DFT results

Pt$_{6}$SnTe$_{2}$ [I4mm, no. 107]; DFT (r2SCAN); color coordinate L* 82; a* value -2; yellowness (b*) 6; CIE 1976 a,b chroma 6